{"compound": "La4N2Te3", "space_group": "Pnma", "method": "r²SCAN+rVV10", "one-dimensional r.m.s. amplitude of vibration of lanthanum atoms at 298 K [Å]": 0.091, "one-dimensional r.m.s. amplitude of vibration of nitrogen atoms at 298 K [Å]": 0.095, "one-dimensional r.m.s. amplitude of vibration of tellurium atoms at 298 K [Å]": 0.103}